Calculated properties

[r²SCAN+rVV10] Al2SbAs (space group I-42d): rigidity modulus = 38 GPa, E = 95 GPa
[GGA-PBEsol] CrPd9Au2 (space group P4/mmm), Ag substituting for Au, 1 in 4 (remark: not the ground state): substitutional energy = 0.2 eV
[r²SCAN] Ca3InN3 (space group Cmcm), at 300 K: κ_L ∥ a (within one 100 nm grain) = 3.2 W/(m·K), lattice contribution to the thermal conductivity along b within one grain of size 100 nm = 2.8 W/(m·K), c-axis κ_ph within one 100 nm crystallite = 3.7 W/(m·K)
[HSE] Cd2SnSiP4 (space group I-4), Mn on Sn's site: charge-state transition level (0/+) referenced to the VBM = 0.03 eV, charge-state transition level (0/+) under the CBM = 1.92 eV, charge-state transition level (−/0) referenced to the VBM = 0.52 eV, charge-state transition level (−/0) under the CBM = 1.43 eV, charge-state transition level (2−/−) referenced to the VBM = 0.90 eV, charge-state transition level (2−/−) under the CBM = 1.05 eV
[r²SCAN+rVV10] C18H28N4O2S2Si (space group P-1): electron DOS effective mass = 10 m0, 300 K effective density of conduction-band states N_C = 7.9e+20 cm⁻³, gap to the next-higher conduction band = 0.01 eV, hole effective mass m_p* = 8.0 m0, hole density-of-states effective mass = 8.0 m0, valence-band effective DOS at 300 K = 5.6e+20 cm⁻³
[r²SCAN with HSE06 band edges] rubidium zirconium phosphate (space group R-3c), F_O, 36f site at (0.05, 0.21, 0.2), most favorable growth conditions for the defect: formation energy ΔE_f with the Fermi level at the center of the bandgap = 0.52 eV
[r²SCAN+rVV10] C4H4N2O10V4Zn (space group Cmcm): absolute value of the nuclear quadrupole coupling constant of vanadium = 8.03 MHz, highest zero-field quadrupole resonance frequency of the V nuclei = 1.69 MHz
[r²SCAN] LaRuZn (space group P-62m): density of states at the Fermi level = 0.62 per eV per atom
[r²SCAN+U] Gd3FeO6 (space group Cmc21), for T = 600 K: ω at 50% κ_ph accumulation (100 nm grains) = 55 cm⁻¹, ω at 90% κ_ph accumulation (100 nm grains) = 190 cm⁻¹
[r²SCAN] BaCu2SiS4 (space group I222), (010) face: surface energy per unit area = 0.3 J m-2
[PBEsol+DMFT] TiAl2 (space group Cmmm): largest screened d-shell local moment in the paramagnetic phase = 0.115 μ_B, largest unscreened (instantaneous) d-shell local moment = 1.651 μ_B, mass enhancement m*/m = 1.159
[r²SCAN+U] NiSn(SO4)2 (space group C2/m): mean-field ordering temperature = 9.1 K, Weiss temperature = -9.2 K, energy span of the magnon dispersion = 2.4 meV, fastest spin-wave speed = 1.9 km/s
[r²SCAN] SrPd4Te2 (space group P42/mnm): density of states at the Fermi level = 0.49 per eV per atom
[r²SCAN, against HSE06's band edges] GaAl3N4 (space group Pm), Co_Al: donor CTL below the CB minimum = 3.80 eV, acceptor ionisation energy (E_A − E_V) = 2.38 eV, energy separation between the deepest defect level and the nearest band edge = 2.38 eV, defect luminescence band maximum = 2.01 eV, classical barrier for nonradiative carrier capture = 1.89 eV
[r²SCAN+rVV10] melt-quenched amorphous Hf0.57Ta0.29Zr0.14O2.15 (remark: a learned potential made the glass): Born effective charge averaged over Hf atoms = 5.10 e, Born effective charge averaged over O atoms = -2.51 e, Born effective charge averaged over Ta atoms = 5.90 e, Born effective charge averaged over Zr atoms = 5.21 e
[GGA-PBEsol] Ti2NiAu (space group P4mm), biaxial ε_∥ = +1.2%, (100) plane: softest optical mode frequency at q = 0 (negative if unstable) = 125.2 cm⁻¹
[r²SCAN] BeAl2SiN4 (space group I-42m), (102) face, outermost layer BeAl2SiN4, subsurface BeAl2SiN4, from the bulk band edges: surface ionisation energy = 6.6 eV
[r²SCAN] NiCuSi (space group P21/m): (ρλ)_max (worst transport axis) = 11.8 ×10⁻¹⁶ Ω m²
[r²SCAN] La3Pd4Ga4 (space group Immm): Im ε_inter at ħω = 3 eV = 7.5, Im ε_inter at ħω = 5 eV = 6.9
[HSEsol] CsAsH (space group C2/m), (010) surface, 14.1 Å film: surface ionisation energy = 2.9 eV
[r²SCAN] Zr5Si4 (space group P63/mcm), Ge_Si (13-fold site), sublattice concentration 1/16: density of electronic states g(E) within roughly 0.4 eV on either side of the Fermi level = 0.480 states/eV per atom
[r²SCAN+rVV10 shifted to the HSE06 gap] MgCd2I6 (space group C2/m): n(0) = 2.16, electronic contribution to the dielectric constant = 4.67, index of refraction at 589 nm = 2.25, optical birefringence (λ → ∞) = 0.042, Δn at 589 nm = 0.050, Abbe's number = 18
[SCAN] CaTaNO2 (space group P4/mmm): orientationally averaged effective hole mass (harmonic average) = 0.300 m0
[HSE06+SOC] La2YInO6 (space group P21/c), p-type conduction: largest ratio of power factor to scattering time at 300 K = 19 ×10¹⁰ W/(m K² s)
[r²SCAN] BaPb2HgF8 (space group Pmmm): E_hull = 12 meV per atom, cohesive energy E_c = 3.98 eV atom⁻¹, ρ = 7.33 g cm⁻³, formation energy E_f calculated with spin–orbit coupling (SOC) = -2.650 eV atom⁻¹
[r²SCAN] mullite-type Al5O6(BO3), for T = 600 K: median free path of the heat carriers = 25 nm, thermal-conductivity-weighted median phonon group velocity = 4.9 km/s, median heat-carrier lifetime = 3.9 ps
[r²SCAN+rVV10] Co2PtTe6 (space group P-31m): density of states at the Fermi level = 0.41 per eV per atom
[r²SCAN] Ag5PTe2S4 (space group Amm2): reflectivity at 450 nm = 30 %, reflectivity at 550 nm = 31 %, reflectivity at 633 nm = 35 %, reflectivity at 650 nm = 35 %
[r²SCAN] Ca10Pt7Ge3 (space group P63/mcm): occupation n_5d per Pt atom = 9.4, centroid of the occupied Pt 5d PDOS (E_F = 0) = -3.15 eV, occupation n_4s per Ge atom = 1.6, centroid of the occupied Ge 4s PDOS (E_F = 0) = -8.80 eV, occupation n_4p per Ge atom = 3.6, centroid of the occupied Ge 4p PDOS (E_F = 0) = -2.78 eV
[r²SCAN] AgMnInTe3 (space group P1), (100) in-plane biaxial strain of +3%, no out-of-plane cell relaxation: magnetization M = 0.0 μB per atom
[HSE06+SOC] ZnWN2 (space group P63/mmc): S (undoped, 600 K) = -160 uV/K, S (undoped, 900 K) = -121 uV/K
[r²SCAN] tetragonal Zr2Cu: ω_p (E ∥ a) = 4.0 eV, c-axis plasma frequency = 3.4 eV